Calculated properties

Task: estimate the r²SCAN result for L12 MnPd₃ (space group Pm-3m, no. 221).
Answer: cell volume V (Z = 1) 59.52 Å³

Task: estimate the r²SCAN result for trigonal Ni₂CuZn₆ (space group P-3m1, no. 164).
Answer: cell volume V (9 atoms) 112.4 Å³

Q: What does rev-vdW-DF2 give for hexagonal TaW₃Se₈ (space group P-6m2, no. 187)?
A: The cell volume V (Z = 1) is 251.5 Å³ and the volume per atom is 20.96 Å³.

Task: estimate the revPBE+D3(BJ) result for CaO (calcia).
Answer: cell volume V 109.2 Å³, number of atoms in the cell 8 and volume per atom 13.65 Å³

Q: What does r²SCAN give for tetragonal Na₂PtPb₄ (space group P4/mmm, no. 123)?
A: The cell volume V is 189.1 Å³ and the number of formula units Z is 1.

Q: What does r2SCAN+rVV10 give for KAgScCl6 (space group C2)?
A: The cell volume V (18 atoms) is 499.7 Å³ and the volume per atom is 27.76 Å³.

Q: What does PW91 give for β-Mg3As2 (space group P-3m1)?
A: The cell volume V (Z = 1) is 109.9 Å³.

Task: estimate the PBEsol result for rhombohedral HgGa₄P₄Te (space group R3m, no. 160).
Answer: cell volume V (hexagonal axes) 671.5 Å³ and number of atoms in the cell 30

Task: estimate the SevenNet-0+D3(BJ) (machine-learned potential) result for YScGe2O7 (space group C2).
Answer: cell volume V (22 atoms) 291.8 Å³

Q: What does PBEsol give for NiCu2 (space group P-3m1)?
A: The cell volume V is 32.76 Å³ and the number of formula units Z is 1.

Task: estimate the LDA result for hexagonal CaPt₅ (space group P6/mmm, no. 191).
Answer: cell volume V (Z = 1) 104.4 Å³ and volume per atom 17.40 Å³

Task: estimate the PET-OMat-S (machine-learned potential) result for tetragonal Mn₅Fe₂Co₃ (space group P4/mmm, no. 123).
Answer: cell volume V 113.0 Å³ and number of atoms in the cell 10

Task: estimate the PBE+D3 result for γ-GaSe (space group R3m).
Answer: cell volume V (hexagonal axes, 12 atoms) 302.2 Å³ and volume per atom 25.18 Å³

Task: estimate the r2SCAN+rVV10 result for orthorhombic KBaPSe₄ (space group Pnma, no. 62).
Answer: cell volume V (28 atoms) 865.2 Å³

Q: What does LDA give for tetragonal W₈Hg (space group I4/mmm, no. 139)?
A: The cell volume V is 285.4 Å³, the number of formula units Z is 2 and the volume per atom is 15.86 Å³.

Task: estimate the r²SCAN result for tetragonal MgNiRh₂ (space group I-4m2, no. 119).
Answer: cell volume V 107.1 Å³ and number of formula units Z 2

Q: What does PBEsol give for rhombohedral LiOsO₃ (lithium osmate) (space group R-3c, no. 167)?
A: The cell volume V (hexagonal axes, 30 atoms) is 292.0 Å³.

Task: estimate the r2SCAN0 result for rhombohedral CsPF₆ (caesium hexafluorophosphate) (space group R-3m, no. 166).
Answer: cell volume V (hexagonal axes) 402.7 Å³ and number of atoms in the cell 24

Task: estimate the HSE06 result for orthorhombic EuIr₂Ge₂ (space group Fmmm, no. 69).
Answer: cell volume V 370.3 Å³ and number of atoms in the cell 20

Task: estimate the PET-OMAD-S+D3(BJ) (machine-learned potential) result for cubic MgHfIrAl (space group F-43m, no. 216).
Answer: cell volume V 251.4 Å³ and number of atoms in the cell 16

Q: What does BEEF-vdW give for CuLi8 (space group I4/mmm)?
A: The cell volume V (Z = 2) is 313.4 Å³ and the volume per atom is 17.41 Å³.

Task: estimate the r2SCAN+rVV10 result for CuAu2TiSe4 (space group P21/m).
Answer: cell volume V 1778 Å³ and number of atoms in the cell 80

Q: What does r2SCAN+U give for K2Ti2O5 (space group C2/m)?
A: The cell volume V is 281.5 Å³ and the number of atoms in the cell is 18.

Task: estimate the SCAN result for hexagonal VWPt₆ (space group P-6m2, no. 187).
Answer: cell volume V (8 atoms) 115.7 Å³ and volume per atom 14.46 Å³

Task: estimate the r²SCAN result for SrCaHf2O6 (space group Pmc21).
Answer: cell volume V 263.8 Å³ and number of formula units Z 2

Task: estimate the HSE06 result for rhombohedral NaBaSr₃Ta₃O₁₂ (space group R-3m, no. 166).
Answer: cell volume V (hexagonal axes, 60 atoms) 815.7 Å³

Q: What does r2SCAN+rVV10 give for Sr4BiAt5 (space group C2/m)?
A: The cell volume V (20 atoms) is 920.6 Å³ and the volume per atom is 46.03 Å³.

Task: estimate the r2SCAN+rVV10 result for monoclinic Li₂MgB₄C₄ (space group C2/c, no. 15).
Answer: cell volume V (44 atoms) 369.6 Å³

Task: estimate the r²SCAN result for monoclinic ordered Mg₀.₅Zn₀.₅O (space group C2/m, no. 12).
Answer: cell volume V 152.1 Å³, number of atoms in the cell 16 and volume per atom 9.509 Å³

Task: estimate the r2SCAN+U result for monoclinic KMnCrBr₆ (space group Pc, no. 7).
Answer: cell volume V 516.6 Å³, number of formula units Z 2 and volume per atom 28.70 Å³

Q: What does PBEsol give for Co4InBi (space group P-6m2)?
A: The cell volume V is 83.94 Å³ and the number of atoms in the cell is 6.

Q: What does rev-vdW-DF2 give for hexagonal AlBNP (space group P-6m2, no. 187)?
A: The cell volume V is 59.56 Å³ and the number of formula units Z is 1.